First-principles data

Calculations on Cs3 Np1 Sc3 Se8 [R-3m, No. 166] with r2SCAN+rVV10 yield an average atomic basin volume of cesium from Bader analysis of 36.5 Å3, an average atomic basin volume of scandium from Bader analysis of 11.0 Å3, an average atomic basin volume of neptunium from Bader analysis of 20.1 Å3 and an average atomic basin volume of selenium from Bader analysis of 35.9 Å3.